First-principles data

Within r2SCAN, tetragonal Th$_2$NiC$_2$ in No. 139 is found to have a conventional cell volume (Z = 2) of 174.9 Å³.
rhombohedral Ir$_2$CuAl$_4$ in No. 166 was studied in PBEsol, where its unit cell volume (hexagonal axes, Z = 3) equals 305.7 Å³.
monoclinic LuYF$_6$ in No. 11 was studied in r2SCAN, where its volume of the unit cell equals 187.5 Å³ and its number of atoms in the cell equals 16.
Within r2SCAN+D4, XeBr2 in I4/mmm is found to have a conventional cell volume of 286.1 Å³, a number of atoms in the cell of 6 and a volume per atom of 47.69 Å³.
CO2-III in Cmce was studied in r2SCAN+D3(BJ), where its cell volume equals 167.2 Å³, its number of atoms in the cell equals 12 and its volume per atom equals 13.94 Å³.
YFeCd5 in P4/mmm was studied in MACE-MPA-0 (machine-learned potential) (remark: not the ground state), where its volume of the unit cell (Z = 1) equals 160.0 Å³.
Within r2SCAN, orthorhombic LaLu$_2$O$_3$N in No. 62 is found to have a volume of the conventional unit cell of 396.5 Å³ and a number of atoms in the cell of 28.
Within PET-OMAD-S (machine-learned potential), monoclinic Mg$_3$ZnS$_2$Se$_2$ in No. 5 is found to have a unit cell volume of 373.8 Å³ and a number of atoms in the cell of 16.